Calculated properties

| Formula | Space group | System | Functional | Remark | Result |
|---|---|---|---|---|---|
| shandite-type Co3InSnS2 | - | interstitial H (H_i), under the most favorable growth conditions for the defect | r2SCAN with HSE06 band edges | - | defect formation energy at the valence band maximum (q = +1) 0.70 eV; defect formation energy at the valence band maximum (q = 0) 1.11 eV; defect formation energy at the valence band maximum (q = -1) 2.23 eV |
| Na2CN2 | C2/m | - | DFT-LDA | doubtful: it includes the strain energy of another functional's geometry | E_form -0.6 eV atom⁻¹ |
| trigonal TaZr2S5Se | P3m1, trigonal | - | rVV10 | - | E_form -1.3 eV atom⁻¹ |
| tetragonal CuWO3 | P4mm, tetragonal | - | r2SCAN meta-GGA | - | mass density 7.23 g/cm^3; energy relative to competing phases 48 meV atom⁻¹; cohesive energy per atom 5.88 eV atom⁻¹; density of states at the Fermi level 0.07 per eV per atom |